First-principles data

At the DFT-r2SCAN level, MnNpSe<sub>3</sub> in Cmcm, no. 63 shows a mean Bader charge (Mn) of 1.19 e, a mean Bader charge (Np) of 1.87 e and a mean Bader charge (Se) of -1.02 e.

At the DFT-r2SCAN level, Pt<sub>2</sub>Ga in Pmma, no. 51 shows an electrons per atom (filled shells, Pt 5d) of 9.0, a band centre from the Fermi level (filled shells, Pt 5d) of -3.56 eV, an electrons per atom (filled shells, Ga 4s) of 1.2, a band centre from the Fermi level (filled shells, Ga 4s) of -7.47 eV, an electrons per atom (filled shells, Ga 4p) of 2.1 and a band centre from the Fermi level (filled shells, Ga 4p) of -5.03 eV.

According to HSE12s, Ba<sub>3</sub>SrMg<sub>4</sub> in P4/mmm, no. 123 (uniaxial strain ε = -1.5% along [001]) has a computed band gap of 0.0 eV.

According to r²SCAN+U, CsCu<sub>2</sub>VO<sub>4</sub> in I-42d, no. 122 has a net magnetic moment of 0.0 μB/atom.

At the r²SCAN+U level, LiUCl<sub>4</sub> in I4<sub>1</sub>/a, no. 88 shows an electron density of states mass of 7.9 m_e, an effective density of conduction states at 300 K of 5.6e+20 per cm³, a distance to the next conduction band of its spin of 0.00 eV, a distance to the conduction bottom of the other spin of 0.83 eV, a hole mass of 28 m_e and a hole density of states mass of 16 m_e.

According to DFT-r2SCAN, MgHfPd<sub>4</sub>Zn<sub>2</sub> in P4/mmm, no. 123 has a computed band gap with spin-orbit coupling of 0.00 eV.

At the DFT-r2SCAN level, Nb2Fe in Cmmm shows a net magnetic moment of 0.0 μB/atom.

At the DFT-r2SCAN level, Sc<sub>3</sub>AlO in Cmmm, no. 65 shows a field gradient Vzz (Al) of 1.37 ×10²¹ V/m², a field gradient's asymmetry (Al) of 0.10, a quadrupole coupling size (Al) of 4.86 MHz, a highest NQR line (Al) of 1.46 MHz, a field gradient Vzz (O) of -2.04 ×10²¹ V/m² and a field gradient's asymmetry (O) of 0.18.

At the r²SCAN+rVV10 with HSE06 band edges level, the Vac<sub>Cl</sub> defect in scandium oxide chloride in Pmmn, no. 59 (in the growth environment that most promotes this defect) (remark: further charges may be stable) shows a formation energy with Fermi level at valence band top (charge +1) of -3.29 eV and a formation energy with Fermi level at valence band top (charge 0) of 1.19 eV.

According to r²SCAN and r²SCAN+rVV10, InAlS<sub>3</sub> in Cmc2<sub>1</sub>, no. 36 (remark: signs depend on the cell's orientation) has an electrons' part of the Pockels coefficient (r23) of -0.85 pm/V, an electrons' part of the Pockels coefficient (r13) of -0.40 pm/V, an electrons' part of the Pockels coefficient (r42) of -0.70 pm/V, an electrons' part of the Pockels coefficient (r33) of -0.36 pm/V and an electrons' part of the Pockels coefficient (r51) of -0.40 pm/V.

At the DFT-r2SCAN level, TbNiZn in P-62m, no. 189 shows a shear modulus of 32.6 GPa, a Young's modulus of 87.7 GPa, a Poisson ratio of 0.35, a density of 8.93 g/cm³, a hydrostatic bulk modulus of 94.9 GPa and a universal anisotropy index of 0.26.

According to DFT-r2SCAN, PtU<sub>2</sub>S<sub>4</sub> in Fdd2, no. 43 has a computed least direct gap of 0.26 eV.